ZnSc₂ZrN₄ (space group I4̄, No. 82) / WC (remark: doubtful: it includes the strain energy of another functional's geometry) / formation energy -1.33 eV per atom
Y₂Rh₃PdIn₂ (space group P3m1, No. 156) / DFT-r2SCAN / formation energy -0.74 eV per atom
Cs₂UO₂Se₂ (space group C2/m, No. 12) / r2SCAN+rVV10 / formation energy -2.27 eV per atom
Ag5BiO5 (space group C2/m) / DFT-PBEsol / formation energy -0.29 eV per atom
K₃MnH₅ (space group I4/mcm, No. 140) / DFT-r2SCAN / formation energy -0.24 eV per atom
CsAg₂CeBr₆ (space group R3, No. 146) / r2SCAN+U / formation energy -1.47 eV per atom
Ag₂HgSnTeS₃ (space group Cm, No. 8) / r2SCAN+rVV10 / formation energy -0.24 eV per atom
Ni₃Cu₃Sn₂ (space group Pmmm, No. 47) / WC (remark: doubtful: it includes the strain energy of another functional's geometry) / formation energy -0.04 eV per atom
LiLaNi (space group Cmcm) / DFT-r2SCAN / formation energy -0.16 eV per atom
CuClI (space group P1), P1 order with 50% unlike pairs / TM (remark: doubtful: it includes the strain energy of another functional's geometry) / formation energy -0.41 eV per atom
Co₂AgSi₂ (space group P4/mbm, No. 127) / DFT-HSE06 (remark: doubtful: it includes the strain energy of another functional's geometry) / formation energy -0.08 eV per atom
NaTl₂UCl₆ (space group C2/m, No. 12) / r2SCAN+U / formation energy -1.79 eV per atom
YMg₁₄Hf (space group Amm2, No. 38) / DFT-r2SCAN / formation energy 0.05 eV per atom
Y₂SnS (space group R3̄m, No. 166) / DFT-r2SCAN / formation energy -1.50 eV per atom
HfTiVSi₆ (space group Cm, No. 8) / N12 / formation energy -0.61 eV per atom
Y4Co2In5 (space group P2/m) / DFT-r2SCAN / formation energy -0.44 eV per atom
Cs₂Hg₃CdF₁₂ (space group R3̄m, No. 166) / DFT-r2SCAN / formation energy -1.91 eV per atom
LiTlPbF₄ (space group P2₁/m, No. 11) / DFT-r2SCAN / formation energy -2.48 eV per atom
Ba2Sr3NiCu4 (space group Cmcm) / DFT-r2SCAN / formation energy 0.01 eV per atom
CaPtH2 (space group R-3m) / DFT-PBEsol / formation energy -0.56 eV per atom
Ag₃PSe₄ (space group Pmn2₁, No. 31) / DFT-r2SCAN / formation energy -0.16 eV per atom
La₂AgGa₁₀ (space group I4/mmm, No. 139) / DFT-r2SCAN / formation energy -0.45 eV per atom
Pb₃Se₄ (space group C2/m, No. 12) / DFT-r2SCAN / formation energy -0.42 eV per atom
TiCuB (space group P3̄m1, No. 164) / LAK (remark: doubtful: it includes the strain energy of another functional's geometry) / formation energy -0.44 eV per atom
Ga₃AlN₃P (space group Ima2, No. 46) / DFT-r2SCAN / formation energy -0.58 eV per atom
Y₂IrNi (space group P2₁/m, No. 11) / optPBE-vdW (remark: doubtful: it includes the strain energy of another functional's geometry) / formation energy -0.73 eV per atom
CoPdAu (space group P4/nmm) / DFT-r2SCAN / formation energy -0.02 eV per atom
BaLaGa2O6 (space group Fm-3m) / DFT-PBEsol / formation energy -2.35 eV per atom
Ge₂BiGaTe₅ (space group Cm, No. 8) / DFT-r2SCAN / formation energy -0.10 eV per atom
C₄H₁₄F₆N₂O₆P₂U₂ (space group P2₁/c, No. 14) / r2SCAN+rVV10 / formation energy -1.57 eV per atom
In₄C (space group I4/mmm, No. 139) / DFT-r2SCAN / formation energy 0.27 eV per atom
BaCe₄S₈ (space group C2/m, No. 12) / r2SCAN+rVV10 / formation energy -2.15 eV per atom